DFT results

- monoclinic S4Se2Ti3 (C2/m): vdW-DF3-opt2 unit cell volume (18 atoms) 352.9 Å³
- tetragonal N4Sc2SnZn (I-4): HSE06 unit cell volume 223.2 Å³, number of atoms in the cell 16